First-principles data

Q: What does r2SCAN+rVV10 give for the (02-21) surface of NO2 (space group R-3) (remark: perhaps lowered by a distortion)?
A: The surface energy is 0.05 J/m2.

Task: estimate the r2SCAN+rVV10 result for Pu3Br3Cl5 (space group P-62m).
Answer: magnetic moment 0.00 μB/atom

Q: What does r2SCAN+SOC give for holes in BaCa2P2 (space group P-3m1)?
A: The Seebeck coefficient at 900 K (doping 1e+18 per cm³) is 861 μV/K, the Seebeck coefficient at 900 K (doping 1e+19 per cm³) is 664 μV/K, the Seebeck coefficient at 900 K (doping 1e+20 per cm³) is 465 μV/K and the Seebeck coefficient at 900 K (doping 1e+21 per cm³) is 268 μV/K.

Task: estimate the MS1 result for CaMgSe2 (space group Amm2).
Answer: hole mass (harmonic mean over directions) 0.477 m_e